r2SCAN meta-GGA run on PbSbO(PO4) [P-1, No. 2] finished: mean Bader basin volume (Pb) = 21.5 Å³, mean Bader basin volume (Sb) = 19.7 Å³, mean Bader basin volume (P) = 2.8 Å³, mean Bader basin volume (O) = 15.1 Å³
r2SCAN+rVV10 run on CsCuHg2Cl8 [P-1, No. 2] finished: mean Bader basin volume (Cs) = 36.4 Å³, mean Bader basin volume (Cu) = 10.8 Å³, mean Bader basin volume (Hg) = 23.9 Å³, mean Bader basin volume (Cl) = 29.7 Å³
r2SCAN meta-GGA run on Cr3Si [Pm-3n] finished: mean Bader basin volume (Cr) = 10.5 Å³, mean Bader basin volume (Si) = 14.3 Å³
r2SCAN meta-GGA run on Ca3Pt2Ge4 [C2/m, No. 12] finished: mean Bader basin volume (Ca) = 13.8 Å³, mean Bader basin volume (Pt) = 27.4 Å³, mean Bader basin volume (Ge) = 23.5 Å³
r2SCAN meta-GGA run on Ni3ZrS3 [R-3] finished: mean Bader basin volume (Ni) = 11.3 Å³, mean Bader basin volume (Zr) = 12.8 Å³, mean Bader basin volume (S) = 19.1 Å³
r2SCAN meta-GGA run on AmS2O9 [P-1, No. 2] finished: mean Bader basin volume (Am) = 14.3 Å³, mean Bader basin volume (S) = 3.8 Å³, mean Bader basin volume (O) = 15.8 Å³
r2SCAN meta-GGA run on NiNb3Se6 [P6322] finished: mean Bader basin volume (Ni) = 11.2 Å³, mean Bader basin volume (Nb) = 14.3 Å³, mean Bader basin volume (Se) = 24.2 Å³
r2SCAN meta-GGA run on CaCuScTeSe2 [Cmcm, No. 63] finished: mean Bader basin volume (Ca) = 14.6 Å³, mean Bader basin volume (Cu) = 14.3 Å³, mean Bader basin volume (Sc) = 11.2 Å³, mean Bader basin volume (Te) = 37.2 Å³, mean Bader basin volume (Se) = 32.9 Å³
r2SCAN meta-GGA run on barium orthotitanate [P2_1/c, No. 14] finished: mean Bader basin volume (Ba) = 24.4 Å³, mean Bader basin volume (Ti) = 8.2 Å³, mean Bader basin volume (O) = 16.8 Å³
r2SCAN meta-GGA run on MgAu8Zn2 [C2/m, No. 12] finished: mean Bader basin volume (Mg) = 5.6 Å³, mean Bader basin volume (Au) = 19.6 Å³, mean Bader basin volume (Zn) = 11.2 Å³
r2SCAN meta-GGA run on NiRuZnGe [F-43m] finished: mean Bader basin volume (Ni) = 11.4 Å³, mean Bader basin volume (Ru) = 15.9 Å³, mean Bader basin volume (Zn) = 10.3 Å³, mean Bader basin volume (Ge) = 13.0 Å³
r2SCAN meta-GGA run on EuZr4(PO4)6 [R-3, No. 148] finished: mean Bader basin volume (Eu) = 21.0 Å³, mean Bader basin volume (Zr) = 10.1 Å³, mean Bader basin volume (P) = 2.7 Å³, mean Bader basin volume (O) = 16.9 Å³